rock-salt SrO in Fm-3m, #225 | DFT-PBEsol | unit cell volume 134.5 Å³ | number of formula units Z 4
tetragonal ZnFe₂Ti₃ in P4/mmm, #123 | hybrid DFT (HSE06) | cell volume 80.77 Å³ | number of atoms in the cell 6
rhombohedral ordered IrGe₀.₂₅Si₀.₇₅ in R3, #146 | vdW-DF-C09 | cell volume V (hexagonal axes, 24 atoms) 329.8 Å³ | volume per atom 13.74 Å³
MnPt in P4/mmm | DFT (LDA) | unit-cell volume 26.60 Å³ | number of atoms in the cell 2